First-principles data

With DFT-r2SCAN, we obtain for CdSO4 in Cmcm a conventional cell volume of 292.6 Å³ and a number of formula units Z of 4.
Calculations on AgIn in Amm2 with DFT-HSE06 yield a cell volume V of 269.1 Å³ and a number of formula units Z of 6.
Calculations on Hf$_{4}$Ta$_{4}$GaSi$_{3}$ in P2 with DFT-PBEsol yield a unit cell volume (Z = 1) of 204.6 Å³ and a volume per atom of 17.05 Å³.
Calculations on Ba$_{2}$CaB$_{6}$O$_{12}$ in R$\bar{3}$ with r2SCAN+rVV10 yield a unit cell volume (hexagonal axes) of 765.5 Å³, a number of formula units Z of 3 and a volume per atom of 12.15 Å³.